Formula & Symmetry & Method & Calculated E$_{gap}$ [eV] \\
\hline
In$_{3}$MnRh$_{4}$ & P4/mmm, tetragonal & r²SCAN & 0.00 \\
CeCdBr6 & C2/m & HSE06 & 2.30 \\
CoHf$_{4}$P & I422, tetragonal & HSE06 & 0.00 \\
CdPt$_{6}$Sc & P4/mmm, tetragonal & HSE06 & 0.00 \\
ZnCdSnGeAs4 & P1 & HSE06 & 0.62 \\
ordered Mg$_{0.25}$Hg$_{0.75}$Se & P$\bar{4}$3m, cubic & HSE06 & 0.76 \\
B$_{3}$H$_{8}$Na & Pmmn, orthorhombic & HSE06 & 6.12 \\
Li5PSe & P4/mmm & r2SCAN0 & 2.96 \\
Cs$_{2}$NaO$_{9}$Ta$_{3}$ & P$\bar{3}$m1, trigonal & DD-PBE0 & 3.31 \\
CuGaHfSe$_{3}$ & Cmcm, orthorhombic & HSE06 & 1.17 \\
Cl$_{10}$K$_{4}$ORu$_{2}$ & I4/mmm, tetragonal & GW (G0W0 from r2SCAN) & 2.29 \\
NaFeCoAs2 & I-4m2 & r²SCAN & 0.00 \\